Computed values

[Stillinger-Weber (force field)] tetragonal Cd₅S₂Se₂Te (I4̄m2, no. 119): conventional cell volume = 552.9 Å³, number of atoms in the cell = 20
[HSE06] orthorhombic Ti₃SnO₈ (Immm, no. 71): conventional cell volume = 258.2 Å³, number of atoms in the cell = 24
[r2SCAN] cubic LiPdGa₂ (Fm3̄m, no. 225): conventional cell volume (16 atoms) = 227.9 Å³, volume per atom = 14.24 Å³
[MS-B86bl] ZrOs2Sn (Fm-3m): conventional cell volume = 269.1 Å³, number of atoms in the cell = 16
[PBEsol] monoclinic TaNbO₅ (P2/m, no. 10): conventional cell volume = 242.3 Å³, number of atoms in the cell = 14, volume per atom = 17.31 Å³
[r2SCAN] NaNi4S2 (Cmmm): conventional cell volume (Z = 2) = 200.1 Å³
[r2SCAN+rVV10] hexagonal CsYSe₂ (P6₃/mmc, no. 194): conventional cell volume (Z = 2) = 255.1 Å³, volume per atom = 31.89 Å³
[r2SCAN+rVV10] tetragonal PdBi₂ (I4/mcm, no. 140): conventional cell volume (12 atoms) = 289.1 Å³
[r2SCAN+rVV10] Tl2Pb(SeO4)2 (R-3m): conventional cell volume (hexagonal axes, Z = 3) = 623.6 Å³
[PET-OMat-S+D3(BJ) (machine-learned potential)] Sn2S3Se (C2/m): conventional cell volume = 565.1 Å³, number of formula units Z = 4
[LAK] trigonal lithium hexafluorozirconate: conventional cell volume (9 atoms) = 98.19 Å³
[rev-vdW-DF2] Ga2NP (P-6m2): conventional cell volume = 72.20 Å³, number of formula units Z = 1, volume per atom = 18.05 Å³
[r2SCAN] SrYRh6B4 (Pmmm): conventional cell volume (Z = 1) = 159.2 Å³
[PBEsol] tetragonal Nb₂MnFe (P4/mmm, no. 123): conventional cell volume (Z = 1) = 55.39 Å³
[r2SCAN] hexagonal CsCo₃S₄ (P6/mmm, no. 191): conventional cell volume (Z = 1) = 188.2 Å³
[r2SCAN] SrB2PbS6 (R-3): conventional cell volume (hexagonal axes) = 718.4 Å³, number of atoms in the cell = 30
[r2SCAN] tetragonal Sc₄IrZn₃ (P4/mmm, no. 123): conventional cell volume = 142.9 Å³, number of atoms in the cell = 8, volume per atom = 17.87 Å³
[r2SCAN] beta-uranium disilicide (remark: doubtful: the cell isn't fully relaxed): conventional cell volume (3 atoms) = 54.23 Å³
[r2SCAN+rVV10] trigonal LiGeSbTe₃ (P3m1, no. 156): conventional cell volume (Z = 1) = 165.9 Å³
[r2SCAN+D3(BJ)] tetragonal silicon diselenide (I4̄2d, no. 122): conventional cell volume = 306.0 Å³, number of atoms in the cell = 12, volume per atom = 25.50 Å³
[LAK] orthorhombic LaMoN₃ (Pmc2₁, no. 26): conventional cell volume = 148.9 Å³, number of formula units Z = 2
[PBEsol] orthorhombic NbMoRh₂Pt₂Zn₂ (C222, no. 21): conventional cell volume (Z = 2) = 230.3 Å³
[LAK] orthorhombic WSb₂ (Pnnm, no. 58): conventional cell volume = 143.1 Å³, number of atoms in the cell = 6
[r2SCAN] orthorhombic La₆Zn₅ (Immm, no. 71): conventional cell volume (22 atoms) = 619.1 Å³